Within r²SCAN, cubic K₂LiAlF₆ (Fm-3m, no. 225) is found to have a strongest IR peak position of 572 cm-1, an integrated intensity of the strongest infrared absorption band of 975 km/mol, a sum of infrared (IR) band intensities of 2613 km/mol and a highest polar LO phonon frequency of 653 cm-1.

Ce₂H₂TeSe (P-3m1, no. 164) was studied in r²SCAN, where its logarithmic volume derivative of the magnetic moment equals 0.10 and its B equals 68.6 GPa.

Within r2SCAN+rVV10 shifted to the HSE06 gap, Mg₃SnTe₄ (I-42m, no. 121) is found to have a n_⊥c (λ = 589 nm) of 3.68 and a refractive index n_c at 589 nm of 3.10.

A fluorine–hydrogen defect pair (F(O)–Hᵢ) in alpha-quartz germania was studied in r²SCAN (remark: F_O–H_i(-2) has rearranged away from the named sites; the host may rearrange around F_O–H_i(-2); at or just beyond a band edge in HSE06), where its (2−/0) transition level above the valence band equals 4.63 eV.

Within r²SCAN, ScTiCuZn (F-43m, no. 216) is found to have a Fermi-level DOS projected onto Sc 3d orbitals (per eV per Sc atom) of 0.74, a Fermi-level DOS projected onto Ti 3d orbitals (per eV per Ti atom) of 0.73, a Fermi-level DOS projected onto Cu 3d orbitals (per eV per Cu atom) of 0.11 and a Fermi-level DOS projected onto Zn 3d orbitals (per eV per Zn atom) of 0.010.

Within HSE06+BSE, H8TiN2F6 (P-3m1) is found to have a binding energy E_b of the lowest-energy direct exciton of 3.502 eV, a lowest dipole-allowed exciton energy of 4.774 eV and a n_BSE(589 nm) of 1.601.

Within r2SCAN shifted to the HSE06 gap, Sr₃La₃Zn₂RuO₁₂ (Cm, no. 8) is found to have a calculated absorption onset energy minus bandgap of 0.43 eV, a direct-transition absorption onset at α = 10 × 10⁴ cm⁻¹ of 3.63 eV, an α_dir(589 nm) of 0.39 per μm and a theoretical maximum power conversion efficiency of a 0.5 μm thick solar cell from direct absorption of 14.3 %.

amorphous Ta-La-O (cation ratio Ta:La = 75:25) was studied in r2SCAN+rVV10 (remark: a learned potential made the glass), where its high-frequency dielectric constant equals 4.35 and its static dielectric constant κ equals 22.7.